Simulation summary

Compound, Space group, Theory, Density of states at the Fermi level [per eV per atom]
Ta4VW5, P4/mmm, DFT-r2SCAN, 0.77
Ca4In3, R-3m, DFT-r2SCAN, 0.45
CrPt9Zn2, P4/mmm, DFT-r2SCAN, 0.85
NiPt12Cu3, P4/mmm, DFT-r2SCAN, 0.81
Sc3Ni2PdSn3, P-62m, DFT-r2SCAN, 0.34
TlMo3Te3, P6_3/m, r²SCAN+rVV10, 0.061
YPtZn2Ga, Imm2, DFT-r2SCAN, 0.46
ScIr2Zn, P4/mmm, DFT-r2SCAN, 0.56
Sr5Ga2Sn5, C2/m, DFT-r2SCAN, 0.42
Hf3NbV8, R3m, DFT-r2SCAN, 1.60
Ba4AgAuI2, P2/m, r²SCAN+rVV10, 0.22
V6AlSb, Amm2, DFT-r2SCAN, 0.50
Li4Cd2Sn, R-3m, DFT-r2SCAN, 0.22
Y4SbAs2P, P2/m, r²SCAN+rVV10, 0.087
CoRh3Ir12, P4/mmm, DFT-r2SCAN, 0.89
Ba14Rh3Au6, Cm, DFT-r2SCAN, 0.62